{"formula": "orthorhombic IrPtBa₂N₂", "sg": "Pmmm, No. 47", "xc": "r²SCAN", "resistivity rise at 300 K [% per K]": 0.45, "resistivity at 77 K [μΩ cm]": 0.76, "resistivity of 8nm wire along best of three axes at 300 K [μΩ cm]": 5.6, "current weighted mean free path at 300 K [nm]": 33, "Drude lifetime at 300 K [fs]": 41, "electronic thermal conductivity by Wiedemann Franz at 300 K [W/(m K)]": 140}
{"formula": "orthorhombic Ir₂Ni", "sg": "Immm, No. 71", "xc": "r²SCAN", "resistivity rise at 300 K [% per K]": 0.36, "resistivity at 77 K [μΩ cm]": 1.6, "resistivity of 8nm wire along best of three axes at 300 K [μΩ cm]": 15, "current weighted mean free path at 300 K [nm]": 5.9, "Drude lifetime at 300 K [fs]": 11, "electronic thermal conductivity by Wiedemann Franz at 300 K [W/(m K)]": 67}
{"formula": "tetragonal SnRhPt₂", "sg": "P4/mmm, No. 123", "xc": "r²SCAN", "resistivity rise at 300 K [% per K]": 0.35, "resistivity at 77 K [μΩ cm]": 8.7, "resistivity of 8nm wire along best of three axes at 300 K [μΩ cm]": 50, "current weighted mean free path at 300 K [nm]": 3.6, "Drude lifetime at 300 K [fs]": 9.7, "electronic thermal conductivity by Wiedemann Franz at 300 K [W/(m K)]": 16}
{"formula": "hexagonal Al₃Cu₂PtZr₃", "sg": "P6̄2m, No. 189", "xc": "PBEsol+SOC", "resistivity rise at 300 K [% per K]": 0.36, "resistivity at 77 K [μΩ cm]": 8.7, "resistivity of 8nm wire along best of three axes at 300 K [μΩ cm]": 64, "current weighted mean free path at 300 K [nm]": 5.0, "Drude lifetime at 300 K [fs]": 16, "electronic thermal conductivity by Wiedemann Franz at 300 K [W/(m K)]": 13}
{"formula": "cubic Ni₂₀Ti₃B₆", "sg": "Fm3̄m, No. 225", "xc": "r²SCAN", "resistivity rise at 300 K [% per K]": 0.41, "resistivity at 77 K [μΩ cm]": 4.4, "resistivity of 8nm wire along best of three axes at 300 K [μΩ cm]": 64, "current weighted mean free path at 300 K [nm]": 3.8, "Drude lifetime at 300 K [fs]": 16, "electronic thermal conductivity by Wiedemann Franz at 300 K [W/(m K)]": 16}
{"formula": "ErGa3", "sg": "Pm-3m", "xc": "r²SCAN", "resistivity rise at 300 K [% per K]": 0.35, "resistivity at 77 K [μΩ cm]": 2.8, "resistivity of 8nm wire along best of three axes at 300 K [μΩ cm]": 27, "current weighted mean free path at 300 K [nm]": 7.1, "Drude lifetime at 300 K [fs]": 6.2, "electronic thermal conductivity by Wiedemann Franz at 300 K [W/(m K)]": 51}
{"formula": "tetragonal Al₃Ru₄B₂", "sg": "P4/mmm, No. 123", "xc": "r²SCAN", "resistivity rise at 300 K [% per K]": 0.40, "resistivity at 77 K [μΩ cm]": 2.0, "resistivity of 8nm wire along best of three axes at 300 K [μΩ cm]": 19, "current weighted mean free path at 300 K [nm]": 18, "Drude lifetime at 300 K [fs]": 25, "electronic thermal conductivity by Wiedemann Franz at 300 K [W/(m K)]": 43}
{"formula": "orthorhombic Pt₂TmSi", "sg": "Pnma, No. 62", "xc": "r²SCAN", "resistivity rise at 300 K [% per K]": 0.36, "resistivity at 77 K [μΩ cm]": 10, "resistivity of 8nm wire along best of three axes at 300 K [μΩ cm]": 65, "current weighted mean free path at 300 K [nm]": 4.7, "Drude lifetime at 300 K [fs]": 10, "electronic thermal conductivity by Wiedemann Franz at 300 K [W/(m K)]": 14}
{"formula": "filled skutterudite Pt₄SrGe₁₂", "xc": "r²SCAN", "resistivity rise at 300 K [% per K]": 0.35, "resistivity at 77 K [μΩ cm]": 17, "resistivity of 8nm wire along best of three axes at 300 K [μΩ cm]": 110, "current weighted mean free path at 300 K [nm]": 2.4, "Drude lifetime at 300 K [fs]": 4.4, "electronic thermal conductivity by Wiedemann Franz at 300 K [W/(m K)]": 8.0}
{"formula": "tetragonal AlNaSi", "sg": "P4/nmm, No. 129", "xc": "r²SCAN", "resistivity rise at 300 K [% per K]": 0.38, "resistivity at 77 K [μΩ cm]": 18, "resistivity of 8nm wire along best of three axes at 300 K [μΩ cm]": 130, "current weighted mean free path at 300 K [nm]": 7.8, "Drude lifetime at 300 K [fs]": 13, "electronic thermal conductivity by Wiedemann Franz at 300 K [W/(m K)]": 5.1}
{"formula": "tetragonal Pt₅Mg₂B", "sg": "I4mm, No. 107", "xc": "r²SCAN", "resistivity rise at 300 K [% per K]": 0.36, "resistivity at 77 K [μΩ cm]": 2.8, "resistivity of 8nm wire along best of three axes at 300 K [μΩ cm]": 25, "current weighted mean free path at 300 K [nm]": 12, "Drude lifetime at 300 K [fs]": 19, "electronic thermal conductivity by Wiedemann Franz at 300 K [W/(m K)]": 51}
{"formula": "orthorhombic palladium silicide (Pd₂Si)", "sg": "Pnma, No. 62", "xc": "r²SCAN", "resistivity rise at 300 K [% per K]": 0.36, "resistivity at 77 K [μΩ cm]": 3.3, "resistivity of 8nm wire along best of three axes at 300 K [μΩ cm]": 41, "current weighted mean free path at 300 K [nm]": 15, "Drude lifetime at 300 K [fs]": 15, "electronic thermal conductivity by Wiedemann Franz at 300 K [W/(m K)]": 41}